hexagonal Re3Ba5O15Br (#185)
functional: r2SCAN+rVV10
calculated band gap: 3.07 eV

orthorhombic Ga2RhEu (#63)
functional: r²SCAN
remark: the magnetic order is undecided
largest atomic moment: 6.70 μB
magnetisation: 1.02 T
size of the spin polarisation at Fermi level: 46 %
lead of parallel spins over the best other order: 2 meV per magnetic atom

tetragonal LiRbS (#129)
functional: LDA
formation energy: -1.35 eV per atom

trigonal In3P2Sb (#156)
functional: PET-OMAD-S (machine-learned potential)
shear modulus (Hill average): 24.25 GPa
Young's modulus (Hill average): 63.21 GPa
elastic constant C11: 86.93 GPa
elastic constant C12: 37.50 GPa
elastic constant C13: 32.14 GPa
elastic constant C33: 106.1 GPa